Compound; Space group; Case; Method; Remark; Result
TiS₃; P2₁/m, monoclinic; arsenic atom occupying a sulfur lattice site, site 2e at 0.03 0.25 0.82, in the growth that favours it most; r2SCAN+rVV10 with HSE06 band edges; further charges may be stable; "formation energy with Fermi level at valence band top (charge +3) 1.33 eV; formation energy with Fermi level at valence band top (charge +2) 1.51 eV; formation energy with Fermi level at valence band top (charge +1) 1.54 eV; formation energy with Fermi level at valence band top (charge 0) 1.79 eV; formation energy with Fermi level at valence band top (charge -1) 2.40 eV"
BaSrGa4O8; P-31m; -; MACE-MPA-0 (machine-learned potential); without LO-TO splitting; highest zone-center phonon frequency 784 cm⁻¹
fluorite-structured SrF₂(110) covered by W(110); -; -; r2SCAN+rVV10; this method failed a lab check: a work of adhesion's change between two substrates; "work of separation 0.58 J/m²; work of adhesion (at most twice the metal's surface energy) 0.58 J/m²; contact angle 148 degrees"
Cd₁₆Zn₁₆OTe₃₁; Cmm2, orthorhombic; -; r2SCAN; -; formation energy -0.56 eV per atom
K₃O₄F; I4/mmm, tetragonal; -; WC; -; density of states within about 0.2 eV of the Fermi level 1.268 states/eV per atom
Hf3NbN4; Pmmm; -; PBEsol; -; lowest optical phonon at the zone centre (negative if imaginary) 116.3 cm⁻¹
SrZnCl₄; I4₁/a, tetragonal; -; r2SCAN+rVV10; -; "quadrupole coupling size (Zn) 7.02 MHz; highest NQR line (Zn) 2.11 MHz; field gradient Vzz (Cl) 10.8 ×10²¹ V/m²; field gradient's asymmetry (Cl) 0.48; quadrupole coupling size (Cl) 21.4 MHz; highest NQR line (Cl) 11.1 MHz"
Na₂ZrSe₃; C2/m, monoclinic; conduction electrons; r2SCAN + SOC; -; "Seebeck coefficient at 600 K (doping 1e+18 per cm³) -687 μV/K; Seebeck coefficient at 600 K (doping 1e+19 per cm³) -490 μV/K; Seebeck coefficient at 600 K (doping 1e+20 per cm³) -300 μV/K; Seebeck coefficient at 600 K (doping 1e+21 per cm³) -137 μV/K"
CaHPO₄·2H₂O; Cc, monoclinic; -; r2SCAN+rVV10; -; "mean on site force constant (Ca) 138 N/m; mean on site force constant (H) 253 N/m; mean on site force constant (P) 1040 N/m; mean on site force constant (O) 430 N/m"
C₆H₉NO₇S; P1̄, triclinic; -; r2SCAN+rVV10; -; distance to the next valence band 0.02 eV
TaCr2; Fd-3m; +2.25% biaxial strain in the (111) plane; HSE06; -; lowest optical phonon at the zone centre (negative if imaginary) 145.7 cm⁻¹
(101) CsFeO₂ surface; Pnma, orthorhombic; -; r2SCAN+U; -; surface ionization energy 2.98 eV
PbEuI4; P2/m; -; r2SCAN+rVV10; -; "sizes of spin moments (with spin-orbit coupling, Eu) 6.89 μB; net spin moment (with spin-orbit coupling) 6.97 μB per formula unit"
C9H3FMn2O6; C2/c; -; r2SCAN + SOC; -; "magnetic anisotropy constant 0.012 MJ/m³; magnetic anisotropy energy 0.0088 meV per magnetic atom"
film of HfB₂(101̄1) [P6/mmm] on PbSe(110) [Fm3̄m]; -; -; r2SCAN+rVV10; this method failed a lab check: work of separation; work of separation 1.66 J/m²
Y4IrCl5; C2/m; -; r2SCAN+rVV10; -; formation energy -2.01 eV per atom
La₂Pd₄Al₅; Fmmm, orthorhombic; -; r2SCAN; -; "width of hyperbolic range 0.00 eV; mean interband ε2 from 800 to 2500 nm 37"
Sr₂PtAs₂; C2/m, monoclinic; -; r2SCAN+rVV10; -; "shear modulus 33.2 GPa; Young's modulus 84.3 GPa; Poisson ratio 0.27; density 6.78 g/cm³; hydrostatic bulk modulus 60.5 GPa; universal anisotropy index 0.31"
Zr₆PdSn₂; P6̄2m, hexagonal; -; r2SCAN; -; bulk modulus 117 GPa
Rb₈Au₅Cl; I4̄, tetragonal; -; r2SCAN; -; "states at the Fermi level per eV per atom of its element (Au 5d) 0.011; states at the Fermi level per eV per atom of its element (Cl 3p) 0.082"
LiMg₄Cu₄Ge₄; P4̄3m, cubic; -; PBEsol; -; net magnetic moment 0.00 μB per atom
InTi3Se6; P-3m1; -; r2SCAN+rVV10; -; net magnetic moment 0.00 μB per atom
AgCuAlInTe₄; I4̄, tetragonal; -; MACE-MPA-0 (machine-learned potential); -; "elastic constant C44 21.30 GPa; Poisson's ratio (Hill average) 0.337; longitudinal speed of sound in a polycrystal 3.391 km/s; transverse speed of sound in a polycrystal 1.683 km/s; elastic Debye temperature 178.2 K"
PrYNBr₃; C2/m, monoclinic; -; r2SCAN+rVV10; -; "nearest neighbours (Y–N) 2.22 Å; nearest neighbours (Pr–N) 2.42 Å; nearest neighbours (Y–Br) 2.91 Å; nearest neighbours (Pr–Br) 3.01 Å"
SrSi₇P₁₀; P1, triclinic; native silicon interstitial, in the growth that favours it most; r2SCAN with HSE06 band edges; further charges may be stable; formation energy with Fermi level in mid gap 0.41 eV
olivine-type CaYGaO₄; -; hole-type charge carriers; r2SCAN + SOC; -; "Seebeck coefficient at 300 K (doping 1e+18 per cm³) 730 μV/K; Seebeck coefficient at 300 K (doping 1e+19 per cm³) 532 μV/K; Seebeck coefficient at 300 K (doping 1e+20 per cm³) 334 μV/K; Seebeck coefficient at 300 K (doping 1e+21 per cm³) 142 μV/K"
Ti4AuZn; P4/mmm; on the lattice of Ti4NiZn; vdW-DF3-opt2; -; density of states within about 0.2 eV of the Fermi level 0.659 states/eV per atom
Mg₂Hg₄SSe₅; P3m1, trigonal; -3% biaxial strain in the (0001) plane, other dimensions held; HSE06; -; calculated band gap 0.51 eV
BaMg₃TiN₄; Cm, monoclinic; barium-site vacancy, in the growth that favours it most; r2SCAN with HSE06 band edges; -; "formation energy with Fermi level at valence band top (charge -1) 4.87 eV; formation energy with Fermi level at valence band top (charge -2) 5.78 eV"
Ag2ZrO3; C2/m; -; r2SCAN; -; bulk modulus 112 GPa
Na₂Ni₂FeO₆; C2/m, monoclinic; -; r2SCAN+U; -; "nearest neighbours (Fe–O) 1.86 Å; nearest neighbours (Ni–O) 1.88 Å; nearest neighbours (Na–O) 2.32 Å"
Ti₅CoSi₂; P4̄m2, tetragonal; -; r2SCAN; -; "elastic constant C33 329.8 GPa; elastic constant C44 36.25 GPa; Poisson's ratio (Hill average) 0.334; longitudinal speed of sound in a polycrystal 6.601 km/s; transverse speed of sound in a polycrystal 3.299 km/s; elastic Debye temperature 453.9 K"